DFT results

At the r2SCAN meta-GGA level, rutile VO₂ (P4₂/mnm) (+1.5% biaxial strain parallel to (110)) shows a lowest optical phonon at the zone centre (negative if imaginary) of -322.1 cm⁻¹. At the vdW-DF-C09 level, Ru2Rh (R32) shows a density of states within about 0.2 eV of the Fermi level of 0.862 states/eV per atom.